First-principles data

compound; space group; system; functional; result; experiment
trigonal CuHfP2Zr; P-3m1, No. 164; -; DFT (r2SCAN); ΔEf -1.07 eV/atom; -
LaZnNTe; Pna21; gap: HSE06, wavelength: 589, thickness: 500; an independent-particle absorption spectrum (r²SCAN, shifted to HSE06's gap); "calculated optical absorption edge minus bandgap 0.35 eV; polarization anisotropy of the absorption onset 0.17 eV; optical absorption coefficient α at 589 nm 0.03 per μm; maximum theoretical power conversion efficiency (PCE) of a solar absorber layer 500 nm thick 13.5 %; n at 589 nm 2.98; birefringence at 589 nm 0.137"; -
PaP; Fm-3m; -; linear response in PBEsol; electron-phonon interaction constant λ 0.07; -
rhombohedral ordered LiMg0.5Zn0.5N; R3m, No. 160; -; r²SCAN+rVV10; "mass per unit volume 3.71 g cm⁻³; energy relative to competing phases -2 meV atom⁻¹; cohesive energy per atom 3.34 eV/atom"; -
orthorhombic MnPW; Pnma, No. 62; double counting: fixed, kelvin: 600; PBEsol+DMFT at 600 K with a fixed double counting, paramagnetic; "band gap of the paramagnetic state from DMFT 0.0 eV; DMFT quasiparticle mass enhancement m*/mb 1.9; DMFT Sommerfeld coefficient per mole of formula units 14.5 mJ/(mol K²); max. long-lived local moment mz (DMFT, PM phase) 0.8 Bohr magnetons; largest equal-time local moment along one axis in DMFT 2.07 Bohr magnetons"; -
GaAl2PSb2; Cm; -; DFT (PBEsol); K0 62 GPa; -
Rh2H3; P-4m2; -; DFT (r2SCAN); "mass per unit volume 9.17 g cm⁻³; cohesive energy per atom 3.54 eV/atom; DOS at the Fermi level 0.705 per eV per atom"; -
trigonal MoN2Nb; P-3m1, No. 164; -; MACE-MPA-0 (machine-learned potential); ΔEf -0.67 eV/atom; -
tetragonal BGeLiO4; I-4, No. 82; -; DFT (r2SCAN); calculated bandgap 5.37 eV; -
hexagonal BPt; P-6m2, No. 187; -; r²SCAN+rVV10; "mass per unit volume 14.79 g cm⁻³; energy relative to competing phases 289 meV atom⁻¹; cohesive energy per atom 6.12 eV/atom; DOS at the Fermi level 0.31 per eV per atom"; BPt (P63/mmc): density 17.253 g/cm³ (X-ray)
cubic ordered Si0.5Sn0.5; Fm-3m, No. 225; -; GFN1-xTB (tight binding); "isotropic shear modulus μ (Hill approximation) 27.07 GPa; modulus of elasticity (Hill average) 74.36 GPa; C11 272.5 GPa; C12 10.57 GPa; C44 0.78 GPa; VRH Poisson's ratio 0.373"; -
cubic K3Bi; Fm-3m; -; DFT (r2SCAN); "mass per unit volume 3.406 g cm⁻³; average nearest-neighbor distance 3.724 Å; length of lattice vector a 8.601 Å; average distance from the K site to its 8 nearest neighbors 3.724 Å"; "a = 8.805 Å (BiF3 type, high-temperature phase, above 673 K); K3Bi (hexagonal, P63/mmc): density 2.98 g/cm³ (calculated (X-ray) density)"